Simulation summary

formula & symmetry & case & functional & electronic specific-heat coefficient γ [mJ/(mol K²)] \\
\hline
Rh6CuNiAl4 & I4/mmm & +2.4% biaxial strain in the (001) plane & PBEsol+DMFT & 35.92 \\